Ba3Pd4Sb4 [Pmmm]
functional: r2SCAN+rVV10
compression modulus: 67 GPa

Mn2Fe3Zn3 [Pmmm]
functional: MACE-MPA-0 (machine-learned potential)
compression modulus: 121 GPa

SnAlF5 [P21/c, no. 14]
functional: r2SCAN
compression modulus: 27 GPa

Sb3AsO6 [Pc, no. 7]
functional: r2SCAN+rVV10
compression modulus: 21 GPa

PtCaF6 [R-3, no. 148]
functional: r2SCAN+rVV10
compression modulus: 31 GPa

Zr2NiGe2 [C2/m]
functional: r2SCAN
compression modulus: 151 GPa

Ga2Cr5Ti [P-4m2, no. 115]
functional: r2SCAN
compression modulus: 96 GPa

Ir5Rh4 [I4/mmm, no. 139]
functional: r2SCAN
compression modulus: 334 GPa